cubic Cl6Rb2W (Fm-3m, No. 225) by PET-OMAD-S (machine-learned potential) -> unit-cell volume 954.5 Å³, number of atoms in the cell 36
Rb2Mg2PSb (P4mm) by PET-MAD-S 1.6 (machine-learned potential) -> unit-cell volume 180.9 Å³, number of formula units Z 1
tetragonal CaPb4Te5 (I4/m, No. 87) by PBEsol -> unit-cell volume (Z = 2) 662.9 Å³
cubic AlNbRe2 (Fm-3m, No. 225) by r²SCAN -> unit-cell volume (16 atoms) 244.0 Å³
triclinic C13H20O6S (P-1, No. 2) by r2SCAN+rVV10 -> unit-cell volume (Z = 2) 629.6 Å³
monoclinic NbSe2Te6W3 (Pm, No. 6) by r2SCAN+D3(BJ) -> unit-cell volume 299.3 Å³, number of atoms in the cell 12
hexagonal B17Mg3N14 (P-6m2, No. 187) by r²SCAN -> unit-cell volume (68 atoms) 714.0 Å³, volume per atom 10.50 Å³
RuO4 (I-43m) by PBEsol -> unit-cell volume 196.5 Å³, number of atoms in the cell 10, volume per atom 19.65 Å³
tetragonal CGe2Pt3Zr3 (I-4m2, No. 119) by PBEsol -> unit-cell volume (Z = 2) 328.3 Å³
orthorhombic AgCu3YZn2 (Fmm2, No. 42) by r²SCAN -> unit-cell volume (28 atoms) 429.9 Å³
monoclinic Ba2S3Se3Y4 (C2/m, No. 12) by r²SCAN -> unit-cell volume 615.9 Å³, number of atoms in the cell 24
orthorhombic IrLa4S3 (Cmmm, No. 65) by r2SCAN+rVV10 -> unit-cell volume (Z = 2) 415.5 Å³, volume per atom 25.97 Å³
monoclinic BeGa2GeN4 (Pc, No. 7) by r2SCAN+rVV10 -> unit-cell volume (Z = 2) 163.0 Å³
rhombohedral MgN3O6Rb (R3, No. 146) by r²SCAN -> unit-cell volume (hexagonal axes) 415.1 Å³, number of atoms in the cell 33, volume per atom 12.58 Å³
Y3B (Cmcm) by r²SCAN -> unit-cell volume 4125 Å³, number of atoms in the cell 160, volume per atom 25.78 Å³
Bi3SbS6 (P21/m) by r2SCAN+D4 -> unit-cell volume (Z = 2) 519.6 Å³